Calculated properties

When monoclinic MgFeP₄O₁₂ (space group C2/c) (at 600 K) is calculated with r2SCAN+U, the c-axis κph within one 100 nm crystallite is 1.3 W/(m·K).

When NdAlGe2O7 (space group P21/c) (at 600 K) is calculated with DFT (r2SCAN), the lattice contribution to the thermal conductivity along a within one grain of size 100 nm is 2.4 W/(m·K), the lattice thermal conductivity along the b axis within a single 100 nm grain is 3.1 W/(m·K) and the c-axis κph within one 100 nm crystallite is 2.3 W/(m·K).

When orthorhombic BaYAgS₃ (space group Cmcm) (at 300 K) is calculated with DFT (r2SCAN), the lattice contribution to the thermal conductivity along a within one grain of size 100 nm is 2.2 W/(m·K), the lattice thermal conductivity along the b axis within a single 100 nm grain is 0.86 W/(m·K) and the c-axis κph within one 100 nm crystallite is 1.3 W/(m·K).

We ran DFT (r2SCAN) on La(H2PO2)3 (space group P-1) (at 300 K) and found that its lattice contribution to the thermal conductivity along a within one grain of size 100 nm is 1.3 W/(m·K), its lattice thermal conductivity along the b axis within a single 100 nm grain is 1.2 W/(m·K) and its c-axis κph within one 100 nm crystallite is 1.1 W/(m·K).

When tetragonal Nb₂NiRuSn₂ (space group I-42d) (at 600 K) is calculated with DFT (r2SCAN), the lattice contribution to the thermal conductivity along a within one grain of size 100 nm is 4.7 W/(m·K), the lattice thermal conductivity along the b axis within a single 100 nm grain is 4.7 W/(m·K) and the c-axis κph within one 100 nm crystallite is 4.2 W/(m·K).

We ran r2SCAN+rVV10 on Sn4TeS3 (space group Pm) (at 300 K) and found that its lattice contribution to the thermal conductivity along a within one grain of size 100 nm is 0.79 W/(m·K), its lattice thermal conductivity along the b axis within a single 100 nm grain is 1.9 W/(m·K) and its c-axis κph within one 100 nm crystallite is 0.43 W/(m·K).

We ran DFT (r2SCAN) on tetragonal ordered PtSe₀.₂₅S₀.₇₅ (space group P-4m2) (at 600 K) and found that its lattice contribution to the thermal conductivity along a within one grain of size 100 nm is 12 W/(m·K), its lattice thermal conductivity along the b axis within a single 100 nm grain is 12 W/(m·K) and its c-axis κph within one 100 nm crystallite is 8.4 W/(m·K).

When tetragonal In₂TeSe₄ (space group I4/m) (at 300 K) is calculated with r2SCAN+rVV10, the lattice contribution to the thermal conductivity along a within one grain of size 100 nm is 1.8 W/(m·K), the lattice thermal conductivity along the b axis within a single 100 nm grain is 1.8 W/(m·K) and the c-axis κph within one 100 nm crystallite is 2.5 W/(m·K).

We ran r2SCAN+U on monoclinic vanadium(IV) carbonate (space group P2₁/c) (at 300 K) and found that its lattice contribution to the thermal conductivity along a within one grain of size 100 nm is 4.2 W/(m·K), its lattice thermal conductivity along the b axis within a single 100 nm grain is 1.4 W/(m·K) and its c-axis κph within one 100 nm crystallite is 3.4 W/(m·K).

When Dy3S2Cl5 (space group Pnma) (at 300 K) is calculated with DFT (r2SCAN), the lattice contribution to the thermal conductivity along a within one grain of size 100 nm is 1.1 W/(m·K), the lattice thermal conductivity along the b axis within a single 100 nm grain is 0.62 W/(m·K) and the c-axis κph within one 100 nm crystallite is 0.80 W/(m·K).

When monoclinic SnGe₂As₃ (space group C2/m) (at 300 K) is calculated with r2SCAN+rVV10, the lattice contribution to the thermal conductivity along a within one grain of size 100 nm is 1.8 W/(m·K), the lattice thermal conductivity along the b axis within a single 100 nm grain is 11 W/(m·K) and the c-axis κph within one 100 nm crystallite is 2.4 W/(m·K).

When chalcopyrite magnesium silicon nitride (at 600 K) is calculated with DFT (r2SCAN), the lattice contribution to the thermal conductivity along a within one grain of size 100 nm is 18 W/(m·K), the lattice thermal conductivity along the b axis within a single 100 nm grain is 18 W/(m·K) and the c-axis κph within one 100 nm crystallite is 16 W/(m·K).